{"compound": "AgCOsY2", "space_group": "P4/mmm", "method": "optB88-vdW", "remark": "without LO-TO splitting", "maximum zone-center phonon frequency (no LO-TO splitting) [1/cm]": 795}
{"compound": "NV6", "space_group": "P-31m", "method": "PBEsol", "remark": "without LO-TO splitting", "maximum zone-center phonon frequency (no LO-TO splitting) [1/cm]": 696}